Calculated properties

r2SCAN+SOC predicts that PtB (platinum monoboride) [I41/amd] has a cell volume V of 173.5 Å³, a number of formula units Z of 8 and a volume per atom of 10.84 Å³.

r2SCAN+rVV10 predicts that Ag2CdSn3Se2S6 [R-3m] has a cell volume (hexagonal axes) of 971.9 Å³ and a number of atoms in the cell of 42.

r2SCAN gives InSnTe2 [P4/mmm] a unit cell volume (Z = 1) of 125.2 Å³.

PBEsol gives MgZn5S3Se3 [P3m1] a volume of the unit cell (Z = 1) of 256.0 Å³ and a volume per atom of 21.34 Å³.

r2SCAN predicts that δ-Pd2Al3 [P-3m1] has a conventional cell volume of 79.44 Å³ and a number of atoms in the cell of 5.

r2SCAN predicts that KHgCd [Pmna] has a cell volume of 376.8 Å³, a number of atoms in the cell of 12 and a volume per atom of 31.40 Å³.

r2SCAN predicts that NaRaCuF6 [P312] has a unit-cell volume (Z = 1) of 149.0 Å³.

r2SCAN predicts that TaBeP [Pnma] has a unit cell volume (Z = 4) of 149.8 Å³ and a volume per atom of 12.48 Å³.